Simulation summary

With r2SCAN, we obtain for Nb₂Nd₄Na₂K₂O₁₃ (C2/c) a unit-cell volume (Z = 4) of 1418 Å³.

With r2SCAN, we obtain for rock-salt CdS (Fm-3m) a unit-cell volume (Z = 4) of 163.1 Å³ and a volume per atom of 20.38 Å³.

Calculations on ZrIn3 (I4/mmm) with r2SCAN yield a unit-cell volume of 179.0 Å³, a number of atoms in the cell of 8 and a volume per atom of 22.38 Å³.

With PET-OMAD-S (machine-learned potential), we obtain for Ti2TaAu (Ama2) a unit-cell volume of 262.9 Å³ and a number of formula units Z of 4.

With r2SCAN, we obtain for Pd₃LaSi (Imma) a unit-cell volume (20 atoms) of 392.2 Å³ and a volume per atom of 19.61 Å³.

Calculations on SnCu₄Sb (P4/mmm) with r2SCAN yield a unit-cell volume of 95.72 Å³ and a number of formula units Z of 1.

Calculations on PbBrF (P4/nmm) with PBE yield a unit-cell volume of 147.8 Å³ and a number of formula units Z of 2.

Calculations on half-Heusler NbIrGe (F-43m) with r2SCAN yield a unit-cell volume of 214.6 Å³ and a number of formula units Z of 4.

Calculations on Ru₃SmB₂ (P6/mmm) with r2SCAN yield a unit-cell volume (Z = 1) of 79.50 Å³ and a volume per atom of 13.25 Å³.

Calculations on CaCs₂Te₂ (Ibam) with PBEsol yield a unit-cell volume of 963.8 Å³, a number of formula units Z of 4 and a volume per atom of 48.19 Å³.

Calculations on Ni₂PdRuGe₄ (Pm) with PET-OMat-S (machine-learned potential) yield a unit-cell volume of 118.6 Å³ and a number of formula units Z of 1.

With r2SCAN, we obtain for CaAuZn2Sn (Fmm2) a unit-cell volume of 428.0 Å³ and a number of atoms in the cell of 20.